Calculated properties

formula & space group & theory & result \\
\hline
WMoGeSi3 & P4mm & DFT-PBE & unit-cell volume 169.0 Å³; number of atoms in the cell 12; volume per atom 14.09 Å³ \\
tetragonal Zr-Pd-Hg compound Zr4PdHg & P4/mmm, #123 & DFT (r2SCAN) & unit-cell volume (Z = 1) 127.3 Å³ \\
CuZn2ScS4 & I-42m & DFT-PBE & unit-cell volume (16 atoms) 332.0 Å³ \\
trigonal zirconium telluride (Zr2Te) & P-3m1, #164 & DFT-PBEsol & unit-cell volume 71.26 Å³; number of atoms in the cell 3 \\